Computed values

When stannite Cu2HgGeTe4 [I-42m, tetragonal] is calculated with MS0, the cell volume is 445.5 Å³ and the number of atoms in the cell is 16.

We ran r2SCAN+U on La2ZnVO6 [P21/c, monoclinic] and found that its cell volume (Z = 2) is 243.0 Å³.

We ran r2SCAN+D3 on Pb2NbO2(SeO3)2Cl [P21, monoclinic] and found that its cell volume is 458.4 Å³ and its number of formula units Z is 2.

We ran r2SCAN meta-GGA on La2Ni3RuSn4 [P-4m2] and found that its cell volume (10 atoms) is 206.2 Å³ and its volume per atom is 20.62 Å³.

We ran PET-OMAD-S (machine-learned potential) on Sc2CuS [Cmcm] and found that its cell volume is 275.3 Å³ and its number of formula units Z is 4.

We ran r2SCAN meta-GGA on La5In2Bi2 [Cmce, orthorhombic] and found that its cell volume (36 atoms) is 1253 Å³ and its volume per atom is 34.81 Å³.

We ran r2SCAN meta-GGA on Co5Al3 [Cmmm, orthorhombic] and found that its cell volume (Z = 2) is 182.7 Å³.

When CsLiHg2Br6 [C2/m, monoclinic] is calculated with r2SCAN+rVV10, the cell volume is 590.8 Å³ and the number of formula units Z is 2.

When SrGe2Te3 [P-3m1, trigonal] is calculated with PET-OMAD-S (machine-learned potential), the cell volume is 176.0 Å³ and the number of atoms in the cell is 6.

When CaZrO3 [P4mm, tetragonal] is calculated with MACE-MPA-0 (machine-learned potential) (remark: doubtful: it relaxed to a cell whose proportions differ from the given one's by over 8%), the cell volume is 76.53 Å³ and the number of atoms in the cell is 5.

When spinel CuIr2S4 is calculated with PET-OMat-S (machine-learned potential), the cell volume is 976.7 Å³ and the number of formula units Z is 8.

We ran DFT (PBE) on K2WBr3Cl3 [Fmm2, orthorhombic] and found that its cell volume (36 atoms) is 1094 Å³.

When La2Fe3CoAs2N2 [Cm, monoclinic] is calculated with DFT (PBEsol), the cell volume is 279.9 Å³ and the number of atoms in the cell is 20.

We ran r2SCAN+rVV10 on SrMg6Zn3 [C2/m, monoclinic] and found that its cell volume (Z = 14) is 2982 Å³.

When Mg5B2 [R-3m, rhombohedral] is calculated with r2SCAN meta-GGA, the cell volume (hexagonal axes) is 364.6 Å³ and the number of atoms in the cell is 21.

When Sc4O2SbTe [P-6m2, hexagonal] is calculated with vdW-DF2, the cell volume is 147.7 Å³ and the number of atoms in the cell is 8.

When GaBiSe4 [Cmmm] is calculated with PBEsol+D3(BJ), the cell volume (Z = 2) is 310.6 Å³.

When PbHF [F-43m, cubic] is calculated with SevenNet-l3i5 (machine-learned potential), the cell volume (12 atoms) is 203.2 Å³.

We ran r2SCAN+rVV10 on Na2AgScCl6 [R3] and found that its cell volume (hexagonal axes, 30 atoms) is 708.9 Å³ and its volume per atom is 23.63 Å³.

When HfPd2In [P4/mmm] is calculated with DFT (PBEsol), the cell volume (4 atoms) is 69.17 Å³.

We ran r2SCAN meta-GGA on Li2Hf3ZrN6 [Cm, monoclinic] and found that its cell volume is 277.1 Å³ and its number of atoms in the cell is 24.

When AuCd2GaTe4 [I-42m, tetragonal] is calculated with optB88-vdW, the cell volume (16 atoms) is 533.9 Å³ and the volume per atom is 33.37 Å³.

When Ir4Bi4SeS3 [R3, rhombohedral] is calculated with HSE06 hybrid DFT, the cell volume (hexagonal axes, 36 atoms) is 710.5 Å³.

When Na3Br2Cl [Cmcm] is calculated with SevenNet-l3i5 (machine-learned potential), the cell volume is 630.3 Å³ and the number of atoms in the cell is 24.

We ran r2SCAN meta-GGA on BaCu2O2 [I41/amd] and found that its cell volume is 329.8 Å³ and its number of atoms in the cell is 20.

We ran DFT (PBEsol) on Co3NiSiPb [P3m1, trigonal] and found that its cell volume (6 atoms) is 76.55 Å³.

We ran DFT-LDA on Ti5VN6 [C2/m, monoclinic] and found that its cell volume (Z = 2) is 214.6 Å³.

When FeTlO3 [R-3, rhombohedral] is calculated with r2SCAN meta-GGA, the cell volume (hexagonal axes) is 449.8 Å³ and the number of formula units Z is 6.

When YCrNbO7 [P2/c] is calculated with r2SCAN+rVV10, the cell volume is 294.8 Å³, the number of atoms in the cell is 20 and the volume per atom is 14.74 Å³.

We ran DFT (PBEsol) on hcp Ag and found that its cell volume is 33.42 Å³ and its number of atoms in the cell is 2.

When TiTaSi3C5 [P3m1, trigonal] is calculated with HSE06 hybrid DFT, the cell volume is 116.2 Å³ and the number of formula units Z is 1.

We ran GFN1-xTB (tight binding) on Ga2AlBP4 [I-42m, tetragonal] and found that its cell volume (Z = 2) is 309.1 Å³ and its volume per atom is 19.32 Å³.